We ran r2SCAN+rVV10 on K<sub>2</sub>ScPaSe<sub>4</sub> (P2/m, monoclinic) and found that its formation energy relative to the convex hull is 33 meV per atom, its energy of cohesion is 4.67 eV/atom, its N(E<sub>F</sub>) is 0.38 per eV per atom, its unenhanced Sommerfeld coefficient γ is 7.12 mJ/(mol K²), its ρ is 5.07 g/cm^3 and its DFT+SOC formation energy is -1.705 eV/atom.
When Al2Si2O7 (C2/c) is calculated with r2SCAN, harmonic, at constant volume, the isochoric heat capacity at 298 K from r2SCAN harmonic lattice dynamics is 165 J/(mol K).
When Ta<sub>5</sub>Al<sub>3</sub> (C2/m, monoclinic) is calculated with r2SCAN, the formation energy relative to the convex hull is 44 meV per atom, the energy of cohesion is 6.58 eV/atom, the N(E<sub>F</sub>) is 0.54 per eV per atom, the unenhanced Sommerfeld coefficient γ is 10.24 mJ/(mol K²), the ρ is 12.08 g/cm^3 and the DFT+SOC formation energy is -0.276 eV/atom.
We ran r2SCAN+rVV10 on glassy (Ta<sub>2</sub>O<sub>5</sub>)<sub>0.417</sub>(Bi<sub>2</sub>O<sub>3</sub>)<sub>0.25</sub>(TiO<sub>2</sub>)<sub>0.333</sub> (remark: a learned potential made the glass) and found that its vibrational entropy at 300 K is 2.65 k_B per atom and its zero point energy E<sub>ZP</sub> is 66.6 meV per atom.
We ran r2SCAN on Mg<sub>6</sub>Zn<sub>5</sub>Ga (Cmmm, orthorhombic) and found that its formation energy relative to the convex hull is 69 meV per atom, its energy of cohesion is 1.78 eV/atom, its N(E<sub>F</sub>) is 0.29 per eV per atom, its unenhanced Sommerfeld coefficient γ is 8.3 mJ/(mol K²) and its ρ is 4.27 g/cm^3.
When WFe<sub>3</sub> (P4/mmm, tetragonal) is calculated with r2SCAN, the formation energy relative to the convex hull is 103 meV per atom, the energy of cohesion is 5.39 eV/atom, the N(E<sub>F</sub>) is 0.52 per eV per atom, the unenhanced Sommerfeld coefficient γ is 4.88 mJ/(mol K²), the ρ is 11.61 g/cm^3 and the DFT+SOC formation energy is 0.107 eV/atom.
When Ta<sub>2</sub>MoPd (110) (P4/mmm, tetragonal) (t<sub>film</sub> = 4.6 Å) is calculated with PBEsol+DMFT, the Sommerfeld constant is 9.404 mJ/(mol K²).
We ran r2SCAN on MgAuF<sub>5</sub> (P-1, triclinic) and found that its vibrational entropy S<sub>vib</sub> at T = 50 K is 19.6 J/(mol K), its vibrational entropy S<sub>vib</sub> at T = 100 K is 55.3 J/(mol K), its vibrational entropy S<sub>vib</sub> at T = 200 K is 122.5 J/(mol K), its vibrational entropy S<sub>vib</sub> at T = 298 K is 175.0 J/(mol K), its vibrational entropy S<sub>vib</sub> at T = 600 K is 284.2 J/(mol K) and its vibrational entropy S<sub>vib</sub> at T = 1000 K is 370.3 J/(mol K).
When MgMnVF6 (P42nm) is calculated with r2SCAN+U, the Cv (T = 50 K) is 27.9 J/(mol K), the Cv (T = 100 K) is 83.7 J/(mol K), the Cv (T = 200 K) is 157.5 J/(mol K), the Cv (T = 298 K) is 189.0 J/(mol K), the Cv (T = 600 K) is 214.2 J/(mol K) and the Cv (T = 1000 K) is 220.5 J/(mol K).
We ran r2SCAN on β-BBO (barium metaborate) (BaB2O4) and found that its Cv (T = 50 K) is 28.7 J/(mol K), its Cv (T = 100 K) is 56.0 J/(mol K), its Cv (T = 200 K) is 85.4 J/(mol K), its Cv (T = 298 K) is 106.4 J/(mol K), its Cv (T = 600 K) is 143.5 J/(mol K) and its Cv (T = 1000 K) is 161.0 J/(mol K). In the lab, BaB2O4 (R3c) shows a heat capacity of 111 J/(mol K) (β, single crystal, 298 K).
We ran r2SCAN on ScAg<sub>6</sub>Si<sub>2</sub> (P4/mmm, tetragonal) and found that its formation energy relative to the convex hull is 82 meV per atom, its energy of cohesion is 3.51 eV/atom, its N(E<sub>F</sub>) is 0.34 per eV per atom, its unenhanced Sommerfeld coefficient γ is 7.11 mJ/(mol K²) and its ρ is 7.95 g/cm^3.
We ran r2SCAN on MoGa<sub>12</sub> (Im-3m, cubic) and found that its formation energy relative to the convex hull is 28 meV per atom, its energy of cohesion is 3.09 eV/atom, its N(E<sub>F</sub>) is 0.14 per eV per atom, its unenhanced Sommerfeld coefficient γ is 4.3 mJ/(mol K²) and its ρ is 6.73 g/cm^3.
We ran PBEsol+DMFT on Co4Al3Si (P4/mmm) (at 10 GPa) and found that its Sommerfeld constant is 19.712 mJ/(mol K²).
When NiAuZn<sub>6</sub> (C2/m, monoclinic) is calculated with r2SCAN, the formation energy relative to the convex hull is 88 meV per atom, the energy of cohesion is 2.22 eV/atom, the N(E<sub>F</sub>) is 0.25 per eV per atom, the unenhanced Sommerfeld coefficient γ is 4.64 mJ/(mol K²), the ρ is 9.56 g/cm^3 and the DFT+SOC formation energy is -0.110 eV/atom.
When Pt<sub>2</sub>Al (Pnma, orthorhombic) is calculated with r2SCAN, the vibrational entropy S<sub>vib</sub> at T = 50 K is 14.1 J/(mol K), the vibrational entropy S<sub>vib</sub> at T = 100 K is 40.2 J/(mol K), the vibrational entropy S<sub>vib</sub> at T = 200 K is 80.1 J/(mol K), the vibrational entropy S<sub>vib</sub> at T = 298 K is 107.1 J/(mol K), the vibrational entropy S<sub>vib</sub> at T = 600 K is 157.5 J/(mol K) and the vibrational entropy S<sub>vib</sub> at T = 1000 K is 195.3 J/(mol K).
When Ba<sub>2</sub>CoRhO<sub>6</sub> (I4/mmm, tetragonal) is calculated with r2SCAN+U, the formation energy relative to the convex hull is 29 meV per atom, the N(E<sub>F</sub>) is 0.27 per eV per atom, the unenhanced Sommerfeld coefficient γ is 6.3 mJ/(mol K²) and the ρ is 6.89 g/cm^3.
When ordered Ta<sub>0.5</sub>Nb<sub>0.5</sub>C (Pmmn, orthorhombic) is calculated with PET-OMAD-S (machine-learned potential), the softest optical mode frequency at q = 0 (negative if unstable) is 85.17 cm⁻¹, the direction-averaged CLTE at 300 K is 6.341 ×10⁻⁶ K⁻¹, the average Grüneisen parameter at 300 K is 1.964, the heat capacity at 300 K under constant pressure is 37.66 J/(mol K) and the S(298.15 K) is 43.72 J/(mol K).
We ran r2SCAN on La<sub>3</sub>Ni<sub>2</sub>Ru<sub>2</sub>P<sub>4</sub> (P-3m1, trigonal) and found that its formation energy relative to the convex hull is 62 meV per atom, its energy of cohesion is 5.45 eV/atom, its N(E<sub>F</sub>) is 0.65 per eV per atom, its unenhanced Sommerfeld coefficient γ is 16.9 mJ/(mol K²) and its ρ is 6.89 g/cm^3.
When Y<sub>7</sub>Ru<sub>2</sub>Se<sub>2</sub> (Imm2, orthorhombic) is calculated with r2SCAN, the formation energy relative to the convex hull is 24 meV per atom, the energy of cohesion is 5.14 eV/atom, the N(E<sub>F</sub>) is 0.54 per eV per atom, the unenhanced Sommerfeld coefficient γ is 14.1 mJ/(mol K²) and the ρ is 5.93 g/cm^3.
We ran r2SCAN on FeRh<sub>2</sub>Pt<sub>9</sub> (P4/mmm, tetragonal) and found that its formation energy relative to the convex hull is 20 meV per atom, its energy of cohesion is 5.67 eV/atom, its N(E<sub>F</sub>) is 1.25 per eV per atom, its unenhanced Sommerfeld coefficient γ is 35.3 mJ/(mol K²), its ρ is 18.82 g/cm^3 and its DFT+SOC formation energy is -0.108 eV/atom.
We ran r2SCAN on La<sub>2</sub>Pd<sub>3</sub>Sb (P6<sub>3</sub>/mmc, hexagonal) and found that its formation energy relative to the convex hull is 67 meV per atom, its energy of cohesion is 4.78 eV/atom, its N(E<sub>F</sub>) is 0.25 per eV per atom, its unenhanced Sommerfeld coefficient γ is 3.60 mJ/(mol K²), its ρ is 8.23 g/cm^3 and its DFT+SOC formation energy is -0.995 eV/atom.
When Pd<sub>8</sub>GaSb<sub>2</sub> (Immm, orthorhombic) is calculated with r2SCAN, the formation energy relative to the convex hull is 34 meV per atom, the energy of cohesion is 4.16 eV/atom, the N(E<sub>F</sub>) is 0.31 per eV per atom, the unenhanced Sommerfeld coefficient γ is 7.9 mJ/(mol K²), the ρ is 10.73 g/cm^3 and the DFT+SOC formation energy is -0.446 eV/atom.
We ran PBEsol+DMFT on HfRu<sub>2</sub>Si<sub>2</sub> (I4/mmm, tetragonal) and found that its Sommerfeld constant is 3.775 mJ/(mol K²).
We ran r2SCAN on CrRh<sub>2</sub>S<sub>4</sub> (P4<sub>1</sub>22, tetragonal) and found that its formation energy relative to the convex hull is 114 meV per atom, its energy of cohesion is 4.39 eV/atom, its N(E<sub>F</sub>) is 0.47 per eV per atom, its unenhanced Sommerfeld coefficient γ is 7.77 mJ/(mol K²) and its ρ is 5.36 g/cm^3.